crystal & symmetry & functional & result \\
\hline
Mg$_{3}$O$_{7}$Zr$_{2}$ & Cmcm, No. 63 & r2SCAN & volume 12 Å³ per atom \\
Pt8Cu2Ga & C2/m & r2SCAN & average QTAIM charge of Pt -0.23 e; average QTAIM charge of Cu 0.43 e; average QTAIM charge of Ga 1.01 e \\
Mn2Pd5Zn & Cmmm & PBEsol & phonon-limited resistivity along the most conductive direction at 300 K 4.56 micro-ohm cm; mean spin polarisation of the phonon-limited current 61 %; unsigned mean current spin polarisation with phonon scattering alone 61 %; highest spin polarisation of the phonon-limited conductivity along any direction 64 % \\
θ-NTa & - & PBEsol+DMFT at 600 K & magnetic-ion character at the poorer band edge in DMFT, set to 0 if gapless or if a wide band determines the gap 0.00 % \\